| crystal | symmetry | method | result | measured |
|---|---|---|---|---|
| La₁₂Co₅Sn | Immm | r²SCAN | distance to the convex hull 42 meV per atom; cohesive energy per atom 4.25 eV atom⁻¹; D(EF) 0.67 per eV per atom; bare Sommerfeld coefficient 28.4 mJ/(mol K²); ρ_calc 6.81 g cm⁻³; formation enthalpy with spin-orbit coupling -0.136 eV atom⁻¹ | - |
| HfI₃ | P6₃/mcm | r2SCAN+rVV10 | distance to the convex hull 0.0 meV per atom; cohesive energy per atom 3.76 eV atom⁻¹; D(EF) 0.33 per eV per atom; bare Sommerfeld coefficient 3.16 mJ/(mol K²); ρ_calc 6.26 g cm⁻³; formation enthalpy with spin-orbit coupling -0.983 eV atom⁻¹ | - |
| Mg₃Au₄In₇ | C2/m | r²SCAN | distance to the convex hull 127 meV per atom; cohesive energy per atom 2.78 eV atom⁻¹; D(EF) 0.34 per eV per atom; bare Sommerfeld coefficient 11.1 mJ/(mol K²); ρ_calc 8.88 g cm⁻³; formation enthalpy with spin-orbit coupling -0.248 eV atom⁻¹ | - |
| Ca3Mg2In9 | Immm | r²SCAN | distance to the convex hull 36 meV per atom; cohesive energy per atom 2.62 eV atom⁻¹; D(EF) 0.40 per eV per atom; bare Sommerfeld coefficient 13.0 mJ/(mol K²); ρ_calc 5.47 g cm⁻³ | - |
| La₄CTe₂S | P2/m | r2SCAN+rVV10 | distance to the convex hull 26 meV per atom; cohesive energy per atom 5.69 eV atom⁻¹; D(EF) 0.37 per eV per atom; bare Sommerfeld coefficient 7.04 mJ/(mol K²); ρ_calc 6.30 g cm⁻³; formation enthalpy with spin-orbit coupling -1.596 eV atom⁻¹ | - |
| CoVSe₄ | Cm | r2SCAN+rVV10 | distance to the convex hull 31 meV per atom; cohesive energy per atom 4.03 eV atom⁻¹; D(EF) 0.14 per eV per atom; bare Sommerfeld coefficient 1.98 mJ/(mol K²); ρ_calc 6.11 g cm⁻³ | - |
| PuGeON | Pmmn | r²SCAN | distance to the convex hull 395 meV per atom; cohesive energy per atom 5.07 eV atom⁻¹; D(EF) 0.43 per eV per atom; bare Sommerfeld coefficient 4.08 mJ/(mol K²); ρ_calc 9.42 g cm⁻³; formation enthalpy with spin-orbit coupling -1.377 eV atom⁻¹ | - |
| CrRh₃ | P6₃/mmc | r²SCAN | distance to the convex hull 25 meV per atom; cohesive energy per atom 5.08 eV atom⁻¹; D(EF) 1.03 per eV per atom; bare Sommerfeld coefficient 9.68 mJ/(mol K²); ρ_calc 11.09 g cm⁻³ | - |
| Ca₆Au₂N | P2₁/c | r²SCAN | distance to the convex hull 0.0 meV per atom; cohesive energy per atom 3.42 eV atom⁻¹; D(EF) 0.44 per eV per atom; bare Sommerfeld coefficient 9.45 mJ/(mol K²); ρ_calc 4.37 g cm⁻³; formation enthalpy with spin-orbit coupling -0.743 eV atom⁻¹ | - |
| La2Rh3Sb2 | I213 | r²SCAN | distance to the convex hull 24 meV per atom; cohesive energy per atom 5.13 eV atom⁻¹; D(EF) 0.42 per eV per atom; bare Sommerfeld coefficient 7.00 mJ/(mol K²); ρ_calc 8.30 g cm⁻³; formation enthalpy with spin-orbit coupling -0.941 eV atom⁻¹ | - |
| Ca₈Pd₂Pt | Cm | r²SCAN | distance to the convex hull 76 meV per atom; cohesive energy per atom 3.24 eV atom⁻¹; D(EF) 0.46 per eV per atom; bare Sommerfeld coefficient 12.0 mJ/(mol K²); ρ_calc 3.57 g cm⁻³; formation enthalpy with spin-orbit coupling -0.456 eV atom⁻¹ | - |
| ScIn₅ | Cmmm | r²SCAN | distance to the convex hull 82 meV per atom; cohesive energy per atom 2.86 eV atom⁻¹; D(EF) 0.52 per eV per atom; bare Sommerfeld coefficient 7.38 mJ/(mol K²); ρ_calc 7.15 g cm⁻³ | - |
| Zn₂Ni₃SbO₈ | R3̄m | r2SCAN+U | distance to the convex hull 0.0 meV per atom; D(EF) 0.18 per eV per atom; bare Sommerfeld coefficient 5.9 mJ/(mol K²); ρ_calc 6.15 g cm⁻³; formation enthalpy with spin-orbit coupling -1.487 eV atom⁻¹ | - |
| Ni₆Cu₅Zn | Immm | r²SCAN | distance to the convex hull 66 meV per atom; cohesive energy per atom 4.05 eV atom⁻¹; D(EF) 0.78 per eV per atom; bare Sommerfeld coefficient 22.2 mJ/(mol K²); ρ_calc 9.25 g cm⁻³ | - |
| Ti2VIr | Fm-3m | r²SCAN | distance to the convex hull 0.0 meV per atom; cohesive energy per atom 5.96 eV atom⁻¹; D(EF) 0.73 per eV per atom; bare Sommerfeld coefficient 6.88 mJ/(mol K²); ρ_calc 9.39 g cm⁻³; formation enthalpy with spin-orbit coupling -0.670 eV atom⁻¹ | - |
| AgAuIn₂O₄ | P6̄m2 | r²SCAN | distance to the convex hull 19 meV per atom; cohesive energy per atom 4.01 eV atom⁻¹; D(EF) 0.02 per eV per atom; bare Sommerfeld coefficient 0.48 mJ/(mol K²); ρ_calc 8.42 g cm⁻³; formation enthalpy with spin-orbit coupling -1.200 eV atom⁻¹ | - |
| Sr₃Au₂Sn₃ | Cmcm | r²SCAN | distance to the convex hull 33 meV per atom; cohesive energy per atom 3.53 eV atom⁻¹; D(EF) 0.40 per eV per atom; bare Sommerfeld coefficient 7.60 mJ/(mol K²); ρ_calc 7.41 g cm⁻³; formation enthalpy with spin-orbit coupling -0.786 eV atom⁻¹ | - |
| Sc6NiPt5 | Cmmm | r²SCAN | distance to the convex hull 9 meV per atom; cohesive energy per atom 5.94 eV atom⁻¹; D(EF) 0.56 per eV per atom; bare Sommerfeld coefficient 15.8 mJ/(mol K²); ρ_calc 10.37 g cm⁻³; formation enthalpy with spin-orbit coupling -1.152 eV atom⁻¹ | - |
| VWP₂ | Pmc2₁ | r²SCAN | distance to the convex hull 52 meV per atom; cohesive energy per atom 5.51 eV atom⁻¹; D(EF) 0.49 per eV per atom; bare Sommerfeld coefficient 4.60 mJ/(mol K²); ρ_calc 8.81 g cm⁻³; formation enthalpy with spin-orbit coupling -0.644 eV atom⁻¹ | - |
| Li2AuAs | Cmcm | r²SCAN | distance to the convex hull 0.0 meV per atom; cohesive energy per atom 3.00 eV atom⁻¹; D(EF) 0.03 per eV per atom; bare Sommerfeld coefficient 0.24 mJ/(mol K²); ρ_calc 6.74 g cm⁻³; formation enthalpy with spin-orbit coupling -0.643 eV atom⁻¹ | - |
| ordered Mg₀.₇₅Hg₀.₂₅ | R32 | r²SCAN | distance to the convex hull 39 meV per atom; cohesive energy per atom 1.54 eV atom⁻¹; D(EF) 0.37 per eV per atom; bare Sommerfeld coefficient 0.87 mJ/(mol K²); ρ_calc 5.26 g cm⁻³; formation enthalpy with spin-orbit coupling -0.175 eV atom⁻¹ | Mg3Hg (phase not stated): formation enthalpy = -84.5 kJ/mol, or -0.219 eV/atom (298 K, Knudsen effusion mass spectrometry) |
| V₄WRu₃ | Pmmm | r²SCAN | distance to the convex hull 20 meV per atom; cohesive energy per atom 5.98 eV atom⁻¹; D(EF) 0.92 per eV per atom; bare Sommerfeld coefficient 17.28 mJ/(mol K²); ρ_calc 10.52 g cm⁻³; formation enthalpy with spin-orbit coupling -0.282 eV atom⁻¹ | - |
| Ca2RuIrGe2 | Ibam | r²SCAN | distance to the convex hull 9 meV per atom; cohesive energy per atom 4.90 eV atom⁻¹; D(EF) 0.54 per eV per atom; bare Sommerfeld coefficient 7.68 mJ/(mol K²); ρ_calc 7.03 g cm⁻³; formation enthalpy with spin-orbit coupling -0.666 eV atom⁻¹ | - |
| BiCu₃Ni₄O₁₂ | Im3̄ | r2SCAN+U | distance to the convex hull 22 meV per atom; D(EF) 0.18 per eV per atom; bare Sommerfeld coefficient 8.4 mJ/(mol K²); ρ_calc 7.25 g cm⁻³; formation enthalpy with spin-orbit coupling -0.897 eV atom⁻¹ | - |